Computed values

With r2SCAN (Freysoldt), we obtain for threefold vacancy beside La in polar HfO2 at Δμ(O) = −3 eV (remark: Fermi level 2 eV below the conduction edge) an E^f of 2.76 eV.

Calculations on K4BaP2Se in I4/mcm with r²SCAN yield a cell volume per atom of 31.7 Å³/atom.